DFT results

Task: estimate the DFT-HSE06 result for UNaO3 in Pm-3m, No. 221.
Answer: unit cell volume (Z = 1) 77.05 Å³

Q: What does PBE+U give for Ni2BeO4 in Fd-3m, No. 227?
A: The unit cell volume is 492.8 Å³ and the number of atoms in the cell is 56.

Task: estimate the DFT-PBEsol result for ordered HgSe0.75Te0.25 in R3m, No. 160.
Answer: cell volume (hexagonal axes, 24 atoms) 728.2 Å³ and volume per atom 30.34 Å³

Q: What does DFT-PBEsol give for Ga2In3P2As3 in R3m, No. 160?
A: The unit-cell volume (hexagonal axes, 30 atoms) is 746.0 Å³.

Task: estimate the DFT-r2SCAN result for Ni2Sc6N in P21/c, No. 14.
Answer: unit cell volume (18 atoms) 323.3 Å³

Q: What does r²SCAN+D3 give for sphalerite-type CuF?
A: The cell volume (Z = 4) is 107.7 Å³.

Q: What does DFT-HSE06 give for Fe2Ni13O16 in C2/m, No. 12?
A: The conventional cell volume is 579.7 Å³ and the number of atoms in the cell is 62.

Q: What does r²SCAN+U give for NpInFeO6 in P42nm, No. 102?
A: The volume of the conventional unit cell is 225.2 Å³ and the number of formula units Z is 2.

Task: estimate the DFT (LDA) result for Al2Ga2PAsSb2 in Amm2.
Answer: volume of the conventional unit cell (16 atoms) 392.1 Å³

Q: What does r²SCAN+U give for AlMoO3 in P-6m2?
A: The unit cell volume is 105.4 Å³, the number of formula units Z is 2 and the volume per atom is 10.54 Å³.

Task: estimate the r²SCAN+rVV10 result for C34H26Co2N8O10 in P-1, No. 2.
Answer: cell volume (80 atoms) 830.4 Å³

Q: What does DFT-r2SCAN give for Sr3Fe2O5Cl2 in I4/mmm?
A: The cell volume is 371.8 Å³, the number of atoms in the cell is 24 and the volume per atom is 15.49 Å³.